Computed values

crystal; space group; theory; remark; result
CsLi2CoH6; Cmmm; DFT (PBE); -; total spin moment 0.00 μB per formula unit
skutterudite Sn3Ir2S3; R-3; DFT (r2SCAN); -; total magnetic moment per formula unit 0.00 μB
Tl5Re6Se8Cl7; R3c; r²SCAN+rVV10; -; magnetic moment 0.00 μB/formula unit
Mg4ScHf3N8; R-3m; DFT (r2SCAN); -; total spin moment 0.00 μB per formula unit
Hf5NiIr4; Cmcm; DFT (r2SCAN); -; total spin moment 0.00 μB per formula unit
MnPdCo2; P4mm; DFT (LDA); another spin order may be lower; magnetic moment 6.74 μB/formula unit
Ca2Sb2O7; Fd-3m; DFT (r2SCAN); -; magnetic moment per formula unit 0.00 μB
SrLaTa2O3N3; P1; r²SCAN+rVV10; -; magnetic moment 0.00 μB/formula unit